First-principles data

| Formula | Symmetry | Method | Result |
|---|---|---|---|
| ordered Cd0.5Hg0.5Te | P3m1, #156 | Stillinger-Weber (force field) | volume of the conventional unit cell 135.4 Å³; number of atoms in the cell 4 |
| AuCuSn intermetallic | I4/mmm, #139 | DFT (PBE) | conventional cell volume 225.6 Å³; number of formula units Z 4 |
| holmium iridium boride HoIr3B2 | P6/mmm, #191 | DFT (r2SCAN) | unit cell volume (6 atoms) 79.68 Å³; volume per atom 13.28 Å³ |
| Y2GaSb4 | P-4m2 | hybrid DFT (HSE06) | unit cell volume 189.3 Å³; number of atoms in the cell 7 |
| Hf5W2 intermetallic | R-3m, #166 | DFT (r2SCAN) | cell volume (hexagonal axes) 422.4 Å³; number of formula units Z 3 |
| nickel phosphide NiP2 | Pnnm, #58 | DFT (PBE) | unit cell volume (Z = 2) 83.70 Å³ |
| half-Heusler ZrCoSb | F-43m | revPBE | unit cell volume (12 atoms) 230.2 Å³; volume per atom 19.18 Å³ |
| HfScCu intermetallic | P4/mmm, #123 | HSE12+SOC | volume of the conventional unit cell (6 atoms) 116.2 Å³ |
| LaRhIn intermetallic | P-62m, #189 | DFT (r2SCAN) | cell volume V (Z = 3) 209.3 Å³; volume per atom 23.26 Å³ |
| InAlGa2P3As | Cm, #8 | GFN1-xTB (tight binding) | unit-cell volume 367.7 Å³; number of formula units Z 2 |
| Li2Si3O7 | C2, #5 | DFT (r2SCAN) | conventional cell volume 302.6 Å³; number of atoms in the cell 24 |
| scandium bismuth arsenide Sc2BiAs | P6_3/mmc, #194 | DFT (r2SCAN) | conventional cell volume (Z = 2) 190.0 Å³; volume per atom 23.75 Å³ |
| Na3Ce2NpN6 | C2/m | DFT (r2SCAN) | volume of the conventional unit cell (Z = 2) 362.4 Å³ |
| CrIrO4 | I41md | DFT (r2SCAN) | unit cell volume 243.4 Å³; number of atoms in the cell 24 |
| barium palladium hydride Ba2PdH4 | I4/mmm, #139 | MACE-MPA-0 (machine-learned potential) | volume of the conventional unit cell (Z = 2) 251.3 Å³; volume per atom 17.95 Å³ |
| Ta3Nb3Ga2 intermetallic | Pmm2, #25 | MACE-MPA-0 (machine-learned potential) | conventional cell volume 137.1 Å³; number of formula units Z 1 |